## MoSn2Be3Ag6Te11Br (Cm)
r²SCAN+rVV10 results
cell volume V: 1405 Å³
number of atoms in the cell: 48

## TiSnO4 (titanium tin oxide) (I-4m2)
PBEsol results
cell volume V: 152.3 Å³
number of formula units Z: 2

## Zn4SSe2Te (I-42m)
SCAN+rVV10 results
cell volume V: 364.5 Å³
number of formula units Z: 2

## Ba2Rb2AsSb (P4mm)
HSE06 results
cell volume V: 287.8 Å³
number of formula units Z: 1